{"formula": "Zr3MgN4", "sg": "#221", "xc": "DFT (r2SCAN)", "unit cell volume (8 atoms) [Å³]": 93.44}
{"formula": "SnTe", "sg": "R3m", "xc": "PET-OMat-S (machine-learned potential)", "unit cell volume (hexagonal axes, 6 atoms) [Å³]": 199.2}
{"formula": "Mg2IrCuO6", "sg": "R3", "xc": "DFT-PBEsol", "unit cell volume (hexagonal axes, 30 atoms) [Å³]": 304.8}
{"formula": "NbTaLu2Se8", "sg": "#3", "xc": "PET-MAD-S 1.6 (machine-learned potential)", "unit cell volume [Å³]": 292.6, "number of formula units Z": 1}